1. CuAl3 (#223): SCAN unit cell volume 118.3 Å³, number of atoms in the cell 8
2. Ca3RhO6 (#225): MACE-MPA-0 (machine-learned potential) unit cell volume 550.9 Å³, number of atoms in the cell 40, volume per atom 13.77 Å³
3. RuIrCo (#156): MACE-MPA-0 (machine-learned potential) unit cell volume (Z = 1) 39.82 Å³, volume per atom 13.27 Å³
4. tetragonal ferrous telluride: r²SCAN+rVV10 (remark: doubtful) unit cell volume (Z = 2) 89.04 Å³, volume per atom 22.26 Å³
5. LaZn5 (#191): PBEsol+D3(BJ) unit cell volume 99.81 Å³, number of atoms in the cell 6
6. Sr2Pd6Sb (#12): r2SCAN meta-GGA unit cell volume (18 atoms) 362.5 Å³
7. GeSbI2 (#164): r²SCAN+rVV10 unit cell volume 559.8 Å³, number of formula units Z 4
8. AuScTe2 (#122): DFT (PBEsol) unit cell volume (16 atoms) 513.2 Å³, volume per atom 32.07 Å³
9. Sr4PbO6 (#167): r2SCAN meta-GGA unit cell volume (hexagonal axes, 66 atoms) 1059 Å³
10. Cu3VO4 (copper(I) orthovanadate) (#121): r²SCAN+U unit cell volume 183.7 Å³, number of atoms in the cell 16, volume per atom 11.48 Å³
11. In2PdAu3Sn3 (#156): SevenNet-l3i5 (machine-learned potential) unit cell volume 215.9 Å³, number of formula units Z 1
12. Mg2Co5B4 (#55): r2SCAN meta-GGA unit cell volume (Z = 2) 206.4 Å³
13. K2LaC6S2 (#164): r2SCAN meta-GGA unit cell volume (Z = 1) 198.9 Å³, volume per atom 18.08 Å³
14. Si4C3Ge (#160): DFT-LDA unit cell volume (hexagonal axes) 302.1 Å³, number of formula units Z 3, volume per atom 12.59 Å³
15. MgZr3N (#221): DFT (PBEsol) unit cell volume (5 atoms) 90.02 Å³
16. Hf2Se3 (C2/m): HSE12 unit cell volume (Z = 4) 445.8 Å³